Hf3FeCo2Pt6 [C2/m] by r²SCAN => mean Co–neighbor distance (12 nearest neighbors) 2.778 angstrom, mean Fe–neighbor distance (12 nearest neighbors) 2.787 angstrom